DFT results

Ru₂NiCu (Cm) by DFT-PBEsol -> cell volume V 98.03 Å³, number of formula units Z 2, volume per atom 12.25 Å³
HfTi₂V₂N₅ (R3m) by SevenNet-l3i5 (machine-learned potential) -> cell volume V (hexagonal axes) 288.9 Å³, number of formula units Z 3, volume per atom 9.631 Å³
AlN (aluminum nitride) by r2SCAN+rVV10 -> cell volume V 41.40 Å³, number of formula units Z 2
V₃Tc₂F₁₅ (Cm) by r2SCAN+U -> cell volume V (Z = 2) 611.2 Å³, volume per atom 15.28 Å³
VGe₂ (vanadium digermanide) (I4/mmm) by PET-OMat-S (machine-learned potential) -> cell volume V (6 atoms) 89.52 Å³
Ti₅Nb₂Mo₄ (P-1) by DFT-r2SCAN -> cell volume V (11 atoms) 181.9 Å³
quaternary Heusler MnCoRhSn (F-43m) by DFT-r2SCAN -> cell volume V 231.0 Å³, number of formula units Z 4, volume per atom 14.44 Å³
LaCu₂Au₄ (Cmcm) by DFT-r2SCAN -> cell volume V (56 atoms) 1033 Å³
Ag₄V₂O₇ (silver pyrovanadate) (Pbca) by PBE0 (remark: it relaxed far from the starting structure) -> cell volume V (Z = 16) 3282 Å³
TiSi5Mo2Ru4 (I4/mmm) by DFT-r2SCAN -> cell volume V (Z = 2) 315.0 Å³, volume per atom 13.12 Å³
InAl₂N₂P (P3m1) by DFT-r2SCAN -> cell volume V (Z = 1) 91.37 Å³
ordered Mo₀.₇₅W₀.₂₅O₃ (P4) by r2SCAN+rVV10 -> cell volume V (16 atoms) 213.1 Å³
Zr₅TiNbBi (Amm2) by PET-OMat-S (machine-learned potential) (remark: doubtful: it relaxed to a cell whose proportions differ from the given one's by over 8%) -> cell volume V 351.8 Å³, number of atoms in the cell 16
SrCaTi₂O₆ (Imm2) by DFT-PBE -> cell volume V 238.6 Å³, number of formula units Z 2, volume per atom 11.93 Å³
Cd₄ZnS₅ (I-4m2) by SevenNet-0 (machine-learned potential) -> cell volume V 499.1 Å³, number of formula units Z 2, volume per atom 24.95 Å³
Hf₂InS (R3m) by SOGGA11 -> cell volume V (hexagonal axes, Z = 3) 250.0 Å³